First-principles data

| Crystal | Space group | System | Theory | Workfunction [eV] |
|---|---|---|---|---|
| C14 TaFe₂ | - | (101̄1) surface, top layer half a plane of Fe, then 2 Fe | r2SCAN meta-GGA | 4.2 |
| Ba₂Mn₃As₂O₂ | I4/mmm | (001) surface, top layer As, then 2 Mn | r2SCAN meta-GGA | 5.4 |
| Sc₃IrO (scandium iridium oxide) | Cmcm | (001) surface, top layer Sc, then O | r2SCAN meta-GGA | 3.2 |
| ErRh₃Si₂ (erbium rhodium silicide) | Imma | (110) surface, top layer Si, then Rh | r2SCAN meta-GGA | 4.8 |
| intermetallic Ir₂CuZn | P4mm | (110) surface, 5.7 Å film | r2SCAN meta-GGA | 5.0 |
| BaRhGe₃ (barium rhodium germanide) | I4mm | (001) surface, top layer Ba, then Ge | r2SCAN meta-GGA | 2.1 |
| Cs2PdAuO4 | Amm2 | (010) surface, 5.2 Å film | BLYP | 2.6 |
| TiRhAs | Pnma | (112) surface | r2SCAN meta-GGA | 4.4 |
| TiW₄B₆ (titanium tungsten boride) | Cmmm | (110) surface, top layer B, then W, B and Ti | r2SCAN meta-GGA | 4.7 |
| intermetallic Ta₂NbRe | Fm3̄m | (111) surface | r2SCAN meta-GGA | 3.7 |
| intermetallic Ti₅Nb | Amm2 | (110) surface, 7.8 Å film | r2SCAN meta-GGA | 3.6 |
| LiLaGe2 | Pnma | (001) surface, 10.8 Å film | r2SCAN+SOC | 3.4 |
| Pd16B3 | C2/c | (111) surface | r2SCAN meta-GGA | 4.6 |
| Fe₂AlB₂ MAB phase | - | (001) surface, top layer half a plane of AlB₂, then 2 Fe | r2SCAN meta-GGA | 4.7 |
| intermetallic Hf₂Co₇ | Fmmm | (012) surface | r2SCAN meta-GGA | 4.2 |
| Zr5Sn3Si | P63/mcm | (0001) surface | r2SCAN meta-GGA | 3.5 |